Calculated properties

At the r2SCAN+rVV10 level, NaNbS6 [Cc] shows a volume of the conventional unit cell of 667.8 Å³ and a number of atoms in the cell of 32.
At the r²SCAN level, MnFe2IrB2 [I41md] shows a volume of the unit cell of 243.6 Å³ and a number of atoms in the cell of 24.
At the GGA-PBEsol level, LaHf6N9 [P-31m] shows a cell volume of 229.1 Å³ and a number of formula units Z of 1.
According to r²SCAN, LaAuH [P4/nmm] has a unit cell volume (Z = 2) of 116.4 Å³.
At the r2SCAN+rVV10 level, CuAl3PN5 [P21] shows a volume of the conventional unit cell (40 atoms) of 402.0 Å³ and a volume per atom of 10.05 Å³.
According to HSE06+D3, SiAsH [Cmc21] has a unit cell volume of 194.4 Å³, a number of formula units Z of 4 and a volume per atom of 16.20 Å³.
According to r²SCAN, BaGeF4 [Amm2] has a unit cell volume of 217.1 Å³, a number of atoms in the cell of 12 and a volume per atom of 18.09 Å³.
At the SevenNet-l3i5 (machine-learned potential) level, CoCuAl [F-43m] shows a cell volume V of 170.3 Å³ and a number of formula units Z of 4.
At the GGA-PBE level, TaIrCoAl [P4mm] shows a unit cell volume of 55.99 Å³, a number of atoms in the cell of 4 and a volume per atom of 14.00 Å³.
According to PET-OMat-S (machine-learned potential), LuNi2Si3 [I4/mmm] has a unit cell volume of 353.7 Å³ and a number of atoms in the cell of 24.
According to r2SCAN+U, CsIn2NpBr6 [R3] has a conventional cell volume (hexagonal axes, 30 atoms) of 1276 Å³.
According to PBEsol+D3, delafossite copper gallium oxide [R-3m] has a cell volume (hexagonal axes, 12 atoms) of 129.9 Å³.
At the PET-MAD-S 1.6 (machine-learned potential) level, BaHgAsH [P4/nmm] shows a unit cell volume of 185.4 Å³, a number of formula units Z of 2 and a volume per atom of 23.17 Å³.
According to r²SCAN, Ti3NbGe2 [Pmc21] has a unit cell volume of 197.4 Å³, a number of formula units Z of 2 and a volume per atom of 16.45 Å³.
According to MACE-MPA-0 (machine-learned potential), CsRb2Na3Sb2 [R-3m] has a cell volume (hexagonal axes, 24 atoms) of 1077 Å³.
According to GGA-PBEsol, Ba2FeSnO6 [Fm-3m] has a unit cell volume of 524.8 Å³ and a number of formula units Z of 4.
According to LC-ωPBE, Zn2SiO4 (zinc silicate) [Cmc21] has a volume of the unit cell (28 atoms) of 247.0 Å³.
At the GFN1-xTB (tight binding) level, ordered In0.25Ga0.75N [P3m1] shows a unit cell volume of 111.4 Å³ and a number of atoms in the cell of 8.
According to MACE-MPA-0 (machine-learned potential), Fe2CoNi9 [Cmmm] has a unit cell volume of 266.4 Å³ and a number of atoms in the cell of 24.
At the r²SCAN level, MnInAlS4 [I-4] shows a conventional cell volume (14 atoms) of 324.8 Å³.
According to r2SCAN+rVV10, Ag2F (silver subfluoride) [I4/mmm] has a unit-cell volume (6 atoms) of 85.56 Å³ and a volume per atom of 14.26 Å³.
At the r²SCAN level, AuP [Imma] shows a volume of the conventional unit cell (Z = 4) of 182.6 Å³.
According to HSE, 1T-palladium ditelluride has a cell volume V (3 atoms) of 73.28 Å³ and a volume per atom of 24.43 Å³.
At the r²SCAN level, FePt3Cu [C2/c] shows a unit cell volume (Z = 4) of 282.0 Å³.
According to HSE, In2AlAsTe3 [Pmm2] has a unit cell volume (7 atoms) of 228.0 Å³.
According to vdW-DF-C09, Ca3NbVO8 [Cm] has a cell volume V (26 atoms) of 353.3 Å³ and a volume per atom of 13.59 Å³.
At the MACE-MPA-0 (machine-learned potential) level, Co2Cu [I4/mmm] shows a conventional cell volume of 68.02 Å³ and a number of formula units Z of 2.
At the SevenNet-0 (machine-learned potential) level, Ti6SnPb [F4132] shows a cell volume (Z = 8) of 1167 Å³ and a volume per atom of 18.24 Å³.
At the vdW-DF3-opt2 level, CsBaTeF [P4/nmm] shows a volume of the unit cell of 267.7 Å³, a number of atoms in the cell of 8 and a volume per atom of 33.47 Å³.
According to r2SCAN+rVV10, La4Pd2ThTe8 [I-4] has a unit cell volume of 934.5 Å³ and a number of atoms in the cell of 30.
According to r2SCAN+rVV10, YI3 [R-3] has a cell volume (hexagonal axes) of 1018 Å³ and a number of atoms in the cell of 24.
According to GGA-PBEsol, ErP2 [P6/mmm] has a unit-cell volume of 53.22 Å³, a number of atoms in the cell of 3 and a volume per atom of 17.74 Å³.